## Ti6Co2N [P2_1/c]
r2SCAN results
net magnetic moment μ: 0.00 μ_B/atom

## Ba3CeVS6 [R-3c]
r2SCAN+rVV10 results
net magnetic moment μ: 0.27 μ_B/atom

## TiTaFeIr [F-43m]
r2SCAN results
net magnetic moment μ: 0.41 μ_B/atom

## YFe10Ge2 [I4/mmm]
r2SCAN results
net magnetic moment μ: 2.04 μ_B/atom

## FeNi3 [I4/mmm]
r2SCAN+rVV10 results
net magnetic moment μ: 1.27 μ_B/atom
experiment: FeNi3 (Cu3Au type, Pm-3m): saturation moment per atom = 1.2 μB (0 K, ordered state)

## Li5Ag4GeSb2 [P3m1]
r2SCAN results
net magnetic moment μ: 0.00 μ_B/atom

## Bi2Co4O9 [Pbam]
r2SCAN+U results
net magnetic moment μ: 0.00 μ_B/atom

## FeI4 [I-42m]
LDA results
net magnetic moment μ: 0.80 μ_B/atom